Computed values

Task: estimate the Meep, on r2SCAN result for Ag2Pd (space group C2/m, no. 12).
Answer: wire grid's extinction ratio at 365 nm 19.7 dB and wire grid's transmittance at 365 nm 63 %